DFT results

compound & space group & method & result \\
\hline
Mg7Sn & P-6m2 & WC & cell volume V 180.6 Å³; number of atoms in the cell 8 \\
triclinic B8P4Br6 & P-1 & r2SCAN+rVV10 & cell volume V 424.1 Å³; number of formula units Z 1 \\